Compound & Space group & Method & Result \\
\hline
Mo$_{2}$IrNi intermetallic & Pmmm & vdW-DF & volume 15 Å³/atom \\
TiNbSb & Pnma & r²SCAN & volume 19 Å³/atom \\
magnesium bismuth iodide Mg$_{2}$BiI & P4/mmm & PBEsol & volume 28 Å³/atom \\
SrAu2InAl & I-4m2 & r²SCAN & electrons per atom (filled shells, Al 3p) 2.4; band centre from the Fermi level (filled shells, Al 3p) -3.15 eV \\